Simulation summary

PET-MAD, anharmonic (SCPH), at 300 K, on a structure that the potential relaxed and DFT didn't predicts that SrCu2O2 (I41/amd, #141) (temperature: 300) has an equilibrium volume at 300 K (SCPH, MLIP) of 14.80 Å³ per atom and a MLP-based SCPH phonon entropy Sph at 300 K of 149.0 J/(mol K).

PET-MAD, anharmonic (SCPH), at 300 K, on a structure that the potential relaxed and DFT didn't gives TiTa4B10 (P6/mmm) (temperature: 300) an equilibrium volume at 300 K (SCPH, MLIP) of 9.10 Å³ per atom and a MLP-based SCPH phonon entropy Sph at 300 K of 214 J/(mol K).

PET-OMat, anharmonic (SCPH), at 300 K, on a structure that the potential relaxed and DFT didn't gives In2Ti2O7 (C2/m) (temperature: 300) an equilibrium volume at 300 K (SCPH, MLIP) of 14.28 Å³ per atom and a MLP-based SCPH phonon entropy Sph at 300 K of 224 J/(mol K).

PET-MAD, anharmonic (SCPH), at 300 K, on a structure that the potential relaxed and DFT didn't gives Ca2Cu9Au (Immm, #71) (temperature: 300) an equilibrium volume at 300 K (SCPH, MLIP) of 15.57 Å³ per atom and a MLP-based SCPH phonon entropy Sph at 300 K of 422 J/(mol K).

PET-OMat, anharmonic (SCPH), at 300 K, on a structure that the potential relaxed and DFT didn't predicts that NdCoSi3 (I4mm, #107) (temperature: 300) has an equilibrium volume at 300 K (SCPH, MLIP) of 16.59 Å³ per atom and a MLP-based SCPH phonon entropy Sph at 300 K of 133.5 J/(mol K).

PET-OMAD, anharmonic (SCPH), at 300 K, on a structure that the potential relaxed and DFT didn't gives AlSi2As (R3m) (temperature: 300) an equilibrium volume at 300 K (SCPH, MLIP) of 21.72 Å³ per atom and a MLP-based SCPH phonon entropy Sph at 300 K of 96.8 J/(mol K).

PET-MAD, anharmonic (SCPH), at 300 K, on a structure that the potential relaxed and DFT didn't predicts that Mg2In7 (P-31m, #162) (temperature: 300) has an equilibrium volume at 300 K (SCPH, MLIP) of 25.23 Å³ per atom and a MLP-based SCPH phonon entropy Sph at 300 K of 450.0 J/(mol K).